monoclinic SnGeSi5C5 in Cm / PET-MAD-S 1.6 (machine-learned potential) / volume of the conventional unit cell (24 atoms): 415.0 Å³
RhSn2 in Fm-3m / rSCAN / unit cell volume (Z = 4): 256.6 Å³ / volume per atom: 21.38 Å³
SnGe3Se4 in Pmmm / PBEsol / conventional cell volume: 181.4 Å³ / number of formula units Z: 1
monoclinic Ni4YLa3 in Cm / r²SCAN / unit-cell volume (16 atoms): 351.4 Å³ / volume per atom: 21.97 Å³
La2Ni2SiP in P-6m2 / HSE06 / volume of the unit cell: 118.6 Å³ / number of formula units Z: 1
hexagonal Zn3Au2La in P6/mmm / SevenNet-l3i5 (machine-learned potential) / cell volume: 119.8 Å³ / number of atoms in the cell: 6 / volume per atom: 19.96 Å³
cubic CoPtSi in F-43m / PET-OMat-S (machine-learned potential) / volume of the unit cell: 167.5 Å³ / number of formula units Z: 4 / volume per atom: 13.96 Å³
CuGe3As4 in Pmn21 / LDA / unit cell volume: 349.3 Å³ / number of atoms in the cell: 16 / volume per atom: 21.83 Å³
K2Fe(HPO4)(H2PO4)F2 in P21 / r2SCAN+U / unit cell volume: 432.0 Å³ / number of atoms in the cell: 36
orthorhombic Zn2Hg2MgSe5 in C2221 / SOGGA / volume of the conventional unit cell (40 atoms): 1016 Å³
Ag2TiSeTe2 in Cmc21 / LDA / volume of the unit cell (Z = 4): 649.8 Å³ / volume per atom: 27.07 Å³
Nb2VS4 in Pmma / r2SCAN+rVV10 / cell volume V: 245.4 Å³ / number of atoms in the cell: 14
hexagonal VCu2MgO4 in P-6m2 / PET-OMAD-S (machine-learned potential) / volume of the unit cell (8 atoms): 88.42 Å³
tetragonal titanium orthosilicate in I41md / PBEsol / conventional cell volume: 218.3 Å³ / number of atoms in the cell: 24
monoclinic magnesium tetraphosphide in P21/c / r2SCAN+rVV10 / cell volume V (10 atoms): 195.3 Å³
triclinic carbon nitride in P1 / r2SCAN+rVV10 / unit cell volume: 144.9 Å³ / number of atoms in the cell: 14 / volume per atom: 10.35 Å³